First-principles data

Rb3Ta(O2)4 (I-42m), (001) surface, ending in half a plane of Rb over 2 O, from the bulk band edges by DFT-r2SCAN -> surface electron affinity χ 0.70 eV
Al2SnS4 (Cccm), (011) surface, ending in 2 S over Al, from the bulk band edges by DFT-HSE06 -> surface electron affinity χ 3.97 eV
RaSb2O6 (P-31m), (10-11) surface, 11.0 Å film by r²SCAN+D4 -> surface electron affinity χ 3.97 eV
(001)-oriented Cr1 Cu1 S4 Sn1 surface (No. 74), 2 S termination above 2 Sn, from the bulk band edges by DFT-r2SCAN -> surface electron affinity χ 4.81 eV
(110)-oriented Ge1 I3 In1 surface (No. 63), 8.3 Å slab by DFT (LDA) -> surface electron affinity χ 3.92 eV
(0001)-oriented Cs1 F6 Fe3 O6 Se2 surface (No. 164), a half-occupied layer of Cs termination above 3 O, from the bulk band edges by DFT-HSE06 -> surface electron affinity χ 2.86 eV
(110)-oriented low-temperature orthorhombic La₂NiO₄ surface, a half-occupied layer of Ni termination above La, from the bulk band edges by r²SCAN+U -> surface electron affinity χ 0.72 eV
Pd1 Se4 Sn1, isolated sheet by DFT-r2SCAN -> electron affinity χ 5.21 eV
(110)-oriented Mg1 O5 Zr2 surface (No. 63), 2 O termination above O, from the bulk band edges by DFT-HSE06 -> surface electron affinity χ 1.76 eV
(001)-oriented Cu3 P1 S1 Se3 surface (No. 8), a half-occupied layer of Cu termination above 2 Se, from the bulk band edges by DFT-HSE06 -> surface electron affinity χ 3.76 eV
I1 N1 U1 (No. 129), isolated sheet, thickness of 2 layers by HSE06+D3(BJ) (remark: doubtful) -> surface electron affinity χ 3.80 eV
(011)-oriented Al2 Ba3 P4 surface (No. 62), Ba termination above AlP, from the bulk band edges by r²SCAN+rVV10 -> surface electron affinity χ 2.20 eV